{"compound": "tetragonal CoNi2Ta", "space_group": "I4/mmm", "method": "r2SCAN", "E above hull [meV per atom]": 39, "atomization energy per atom [eV/atom]": 5.73, "DOS(E_F) [per eV per atom]": 0.40, "bare Sommerfeld coefficient [mJ/(mol K²)]": 3.76, "density ρ [g/cm3]": 12.29, "ΔE_f with SOC [eV/atom]": -0.234}
{"compound": "orthorhombic Ga2InSr6", "space_group": "Immm", "method": "r2SCAN", "E above hull [meV per atom]": 35, "atomization energy per atom [eV/atom]": 2.44, "DOS(E_F) [per eV per atom]": 0.71, "bare Sommerfeld coefficient [mJ/(mol K²)]": 15.03, "density ρ [g/cm3]": 3.73}
{"compound": "La2ZrS5", "space_group": "Pnma", "method": "r2SCAN", "Cv (T = 50 K) [J/(mol K)]": 46.4, "Cv (T = 100 K) [J/(mol K)]": 111.2, "Cv (T = 200 K) [J/(mol K)]": 167.2, "Cv (T = 298 K) [J/(mol K)]": 184.0, "Cv (T = 600 K) [J/(mol K)]": 195.2, "Cv (T = 1000 K) [J/(mol K)]": 198.4}
{"compound": "A15 Nb3Ge", "space_group": "Pm-3n", "measured": "Sommerfeld coefficient = 30.4 mJ/(mol K²) (A15)", "method": "PBEsol+DMFT", "coefficient of the T-linear term in the electronic heat capacity [mJ/(mol K²)]": 17.676}
{"compound": "orthorhombic B10MnY2", "space_group": "Pbam", "method": "r2SCAN", "E above hull [meV per atom]": 73, "atomization energy per atom [eV/atom]": 6.16, "DOS(E_F) [per eV per atom]": 0.18, "bare Sommerfeld coefficient [mJ/(mol K²)]": 5.5, "density ρ [g/cm3]": 4.36}
{"compound": "orthorhombic AlAu3Sr2", "space_group": "Pmm2", "method": "r2SCAN", "E above hull [meV per atom]": 46, "atomization energy per atom [eV/atom]": 3.64, "DOS(E_F) [per eV per atom]": 0.58, "bare Sommerfeld coefficient [mJ/(mol K²)]": 8.22, "density ρ [g/cm3]": 8.59, "ΔE_f with SOC [eV/atom]": -0.740}
{"compound": "Nb3In", "space_group": "Pm-3n", "method": "PBEsol+DMFT", "coefficient of the T-linear term in the electronic heat capacity [mJ/(mol K²)]": 19.644}
{"compound": "tetragonal Co2P2Y", "space_group": "I4/mmm", "system": "(100) biaxial strain, ε = -2.4%", "method": "PBEsol+DMFT", "coefficient of the T-linear term in the electronic heat capacity [mJ/(mol K²)]": 25.505}
{"compound": "tetragonal Ir3Rh2", "space_group": "I4/mmm", "method": "PBEsol+DMFT", "coefficient of the T-linear term in the electronic heat capacity [mJ/(mol K²)]": 14.230}
{"compound": "tetragonal scandium niobate (ScNbO4)", "space_group": "I41/a", "method": "r2SCAN", "lattice vibrational entropy at 50 K [J/(mol K)]": 6.6, "lattice vibrational entropy at 100 K [J/(mol K)]": 25.8, "lattice vibrational entropy at 200 K [J/(mol K)]": 70.8, "lattice vibrational entropy at 298 K [J/(mol K)]": 111.0, "lattice vibrational entropy at 600 K [J/(mol K)]": 199.2, "lattice vibrational entropy at 1000 K [J/(mol K)]": 271.8}
{"compound": "tetragonal Al8Cu4Yb", "space_group": "I4/mmm", "method": "r2SCAN", "E above hull [meV per atom]": 0.0, "atomization energy per atom [eV/atom]": 3.90, "DOS(E_F) [per eV per atom]": 0.24, "bare Sommerfeld coefficient [mJ/(mol K²)]": 7.3, "density ρ [g/cm3]": 5.52, "ΔE_f with SOC [eV/atom]": -0.336}
{"compound": "tetragonal CeGe2Ir2", "space_group": "P4/nmm", "method": "r2SCAN", "E above hull [meV per atom]": 0.0, "atomization energy per atom [eV/atom]": 6.05, "DOS(E_F) [per eV per atom]": 0.68, "bare Sommerfeld coefficient [mJ/(mol K²)]": 7.95, "density ρ [g/cm3]": 12.2, "ΔE_f with SOC [eV/atom]": -0.848}
{"compound": "tetragonal Ba2CuO4", "space_group": "I4/mmm", "method": "r2SCAN", "E above hull [meV per atom]": 64, "atomization energy per atom [eV/atom]": 4.69, "DOS(E_F) [per eV per atom]": 0.34, "bare Sommerfeld coefficient [mJ/(mol K²)]": 5.53, "density ρ [g/cm3]": 6.44}
{"compound": "triclinic ordered Ga1.5Al0.5O3", "space_group": "P-1", "method": "r2SCAN", "lattice vibrational entropy at 50 K [J/(mol K)]": 2.5, "lattice vibrational entropy at 100 K [J/(mol K)]": 14.5, "lattice vibrational entropy at 200 K [J/(mol K)]": 46.5, "lattice vibrational entropy at 298 K [J/(mol K)]": 77.5, "lattice vibrational entropy at 600 K [J/(mol K)]": 149.0, "lattice vibrational entropy at 1000 K [J/(mol K)]": 208.5}
{"compound": "tetragonal BaIn6Ni", "space_group": "P4/mmm", "method": "r2SCAN", "E above hull [meV per atom]": 48, "atomization energy per atom [eV/atom]": 2.98, "DOS(E_F) [per eV per atom]": 0.32, "bare Sommerfeld coefficient [mJ/(mol K²)]": 6.16, "density ρ [g/cm3]": 7.16}
{"compound": "hexagonal B4Nb", "space_group": "P63/mmc", "method": "r2SCAN", "lowest zone-center optical phonon frequency (negative if imaginary) [1/cm]": 128.9, "average linear thermal expansion coefficient at 300 K [ppm/°C]": 5.152, "overall Grueneisen parameter (T = 300 K)": 1.303, "C_p at 300 K [J/(mol K)]": 78.00, "S(298.15 K) [J/(mol K)]": 56.20}
{"compound": "tetragonal AgAu6Pd", "space_group": "P4/mmm", "method": "r2SCAN", "E above hull [meV per atom]": 0.0, "atomization energy per atom [eV/atom]": 3.52, "DOS(E_F) [per eV per atom]": 0.27, "bare Sommerfeld coefficient [mJ/(mol K²)]": 5.12, "density ρ [g/cm3]": 16.92, "ΔE_f with SOC [eV/atom]": -0.080}
{"compound": "hexagonal C2NbTi", "space_group": "P-6m2", "method": "PET-OMAD-S (machine-learned potential)", "S(298.15 K) [J/(mol K)]": 60.56}
{"compound": "CaLa3Rh2Si6", "space_group": "P6/mmm", "method": "r2SCAN", "E above hull [meV per atom]": 28, "atomization energy per atom [eV/atom]": 5.30, "DOS(E_F) [per eV per atom]": 0.33, "bare Sommerfeld coefficient [mJ/(mol K²)]": 9.5, "density ρ [g/cm3]": 5.37}
{"compound": "NbPtSi", "space_group": "Pnma", "method": "PBEsol+DMFT", "coefficient of the T-linear term in the electronic heat capacity [mJ/(mol K²)]": 4.341}
{"compound": "Ca4BiAs2", "space_group": "I-42d", "method": "r²SCAN+rVV10", "E above hull [meV per atom]": 57, "atomization energy per atom [eV/atom]": 3.71, "DOS(E_F) [per eV per atom]": 0.68, "bare Sommerfeld coefficient [mJ/(mol K²)]": 11.20, "density ρ [g/cm3]": 4.53, "ΔE_f with SOC [eV/atom]": -1.222}
{"compound": "scheelite-type lutetium orthovanadate (LuVO4)", "space_group": "I41/a", "method": "r2SCAN", "lattice vibrational entropy at 50 K [J/(mol K)]": 7.2, "lattice vibrational entropy at 100 K [J/(mol K)]": 28.2, "lattice vibrational entropy at 200 K [J/(mol K)]": 74.4, "lattice vibrational entropy at 298 K [J/(mol K)]": 114.0, "lattice vibrational entropy at 600 K [J/(mol K)]": 201.6, "lattice vibrational entropy at 1000 K [J/(mol K)]": 273.6}
{"compound": "rhombohedral Mn3NiTa2", "space_group": "R-3m", "method": "r2SCAN", "E above hull [meV per atom]": 63, "atomization energy per atom [eV/atom]": 5.16, "DOS(E_F) [per eV per atom]": 0.88, "bare Sommerfeld coefficient [mJ/(mol K²)]": 12.42, "density ρ [g/cm3]": 11.61, "ΔE_f with SOC [eV/atom]": -0.126}
{"compound": "orthorhombic CrF6In3", "space_group": "Pmn21", "method": "harmonic phonons (r²SCAN+U, with PBEsol+U's Born charges)", "ratio of upper to lower edge of the lowest phonon band gap (r2SCAN+U, 1 if no gap)": 1.07, "zero-point energy (r2SCAN+U) [meV per atom]": 39.0, "S_vib (298 K, r2SCAN+U) [J/(mol K)]": 351, "C_V at 298 K (harmonic, r²SCAN+U) [J/(mol K)]": 222}
{"compound": "monoclinic ordered Rb0.5K0.5FeSiO4", "space_group": "P21", "method": "a learned potential, harmonic, at constant volume, without any electrons' part, on a structure that the potential relaxed and DFT didn't", "MLIP harmonic C_V(298 K) [J/(mol K)]": 124.6}
{"compound": "trigonal Ag2AuPt3", "space_group": "P-3m1", "method": "r2SCAN", "E above hull [meV per atom]": 16, "atomization energy per atom [eV/atom]": 4.41, "DOS(E_F) [per eV per atom]": 0.40, "bare Sommerfeld coefficient [mJ/(mol K²)]": 5.70, "density ρ [g/cm3]": 17.14, "ΔE_f with SOC [eV/atom]": -0.036}
{"compound": "double perovskite NdO6RuSr2", "method": "PET-OMat, by thermodynamic integration", "melting temperature T_m calculated with a foundation potential [K]": 1354, "melting enthalpy ΔH_m from a foundation-model potential [kJ/mol]": 101, "ΔV/V on melting (uMLIP) [%]": 13.4}
{"compound": "monoclinic Al11BaRh", "space_group": "C2/m", "method": "r2SCAN", "E above hull [meV per atom]": 77, "atomization energy per atom [eV/atom]": 3.87, "DOS(E_F) [per eV per atom]": 0.35, "bare Sommerfeld coefficient [mJ/(mol K²)]": 10.8, "density ρ [g/cm3]": 3.84}
{"compound": "YScS2", "space_group": "P4/mmm", "method": "PET-OMAD-S (machine-learned potential)", "average linear thermal expansion coefficient at 300 K [ppm/°C]": 10.92, "overall Grueneisen parameter (T = 300 K)": 1.626, "C_p at 300 K [J/(mol K)]": 91.84, "S(298.15 K) [J/(mol K)]": 111.20}
{"compound": "D88 Si3Zr5", "measured": "Sommerfeld coefficient = 23.36 mJ/(mol K²) (low-temperature specific heat)", "method": "r²SCAN with the coupling to phonons", "Sommerfeld coefficient γ (r2SCAN, SOC-corrected where applicable) [mJ/(mol K²)]": 8.32}
{"compound": "AgCu2PS4", "space_group": "I-42m", "method": "r2SCAN", "lattice vibrational entropy at 50 K [J/(mol K)]": 37.6, "lattice vibrational entropy at 100 K [J/(mol K)]": 93.6, "lattice vibrational entropy at 200 K [J/(mol K)]": 186.4, "lattice vibrational entropy at 298 K [J/(mol K)]": 253.6, "lattice vibrational entropy at 600 K [J/(mol K)]": 384.8, "lattice vibrational entropy at 1000 K [J/(mol K)]": 484.0}
{"compound": "Ni3Ga7 with 2/6 of the Ni sublattice occupied by Fe", "method": "r2SCAN", "remark": "it fails the test of stability", "volume change vs. the unreacted elements [%]": -10.44, "formation enthalpy [eV/atom]": -0.1643, "energy above the convex hull of competing phases [eV/atom]": 0.0906}